DFT results

1. B1 cadmium oxide, uniaxial strain ε = -1.6% along [001]: HSE06 lowest q = 0 optical phonon frequency ν_opt (minus sign if imaginary) 230.3 cm^-1
2. Mg3MoP4 (Pmn21, #31), uniaxial strain ε = +1% along [100]: GGA-PBEsol lowest q = 0 optical phonon frequency ν_opt (minus sign if imaginary) 46.62 cm^-1
3. Sr2Ag2PAs (P-6m2, #187), under 4 GPa: r²SCAN lowest q = 0 optical phonon frequency ν_opt (minus sign if imaginary) 63.24 cm^-1
4. Cu3Au-type Pd3Sn, (110) plane strained biaxially by +1%: r²SCAN lowest q = 0 optical phonon frequency ν_opt (minus sign if imaginary) 98.61 cm^-1
5. NaTlSeTe (I212121): r²SCAN lowest q = 0 optical phonon frequency ν_opt (minus sign if imaginary) 32.08 cm^-1
6. Y2Rh3Zn (R-3m): GGA-PBEsol lowest q = 0 optical phonon frequency ν_opt (minus sign if imaginary) 66.11 cm^-1, phonon-induced electrical resistivity parallel to the basal plane at 300 K 35.30 μΩ cm, e-ph resistivity at 300 K (I ∥ c) 24.23 μΩ cm, electron-phonon coupling strength λ 0.502, electron mean free path at 300 K 4.923 nm
7. NaAuTe (F-43m, #216): AM05 lowest q = 0 optical phonon frequency ν_opt (minus sign if imaginary) 56.79 cm^-1
8. GaAl3N4 (R3m, #160): r²SCAN lowest q = 0 optical phonon frequency ν_opt (minus sign if imaginary) 131.5 cm^-1, mean high-frequency relative permittivity 4.515, long-wavelength index of refraction (isotropic average) 2.125, refractive index difference ne − no -0.003
9. Cd4MgZnSe5Te (Cm, #8), (001) plane strained biaxially by -2%: HSE06 lowest q = 0 optical phonon frequency ν_opt (minus sign if imaginary) 34.59 cm^-1
10. barium metaplumbate (BaPbO3) (C2/m, #12): GGA-PBEsol lowest q = 0 optical phonon frequency ν_opt (minus sign if imaginary) 61.56 cm^-1
11. LaAuZn2Sn (I4mm, #107): r²SCAN lowest q = 0 optical phonon frequency ν_opt (minus sign if imaginary) 34.07 cm^-1
12. Ti3HfC2N2 (Cmmm, #65): MACE-MPA-0 (machine-learned potential) lowest q = 0 optical phonon frequency ν_opt (minus sign if imaginary) 126.5 cm^-1
13. HfNb3PtIn (P1, #1): r²SCAN lowest q = 0 optical phonon frequency ν_opt (minus sign if imaginary) 59.53 cm^-1
14. Cd2Hg2SSe3 (P3m1): PET-OMAD-S (machine-learned potential) lowest q = 0 optical phonon frequency ν_opt (minus sign if imaginary) 19.69 cm^-1
15. Au2HgGeTe4 (I-42m, #121): vdW-DF lowest q = 0 optical phonon frequency ν_opt (minus sign if imaginary) 13.41 cm^-1
16. MgPd2Ag (Fm-3m, #225): optB88-vdW lowest q = 0 optical phonon frequency ν_opt (minus sign if imaginary) 118.9 cm^-1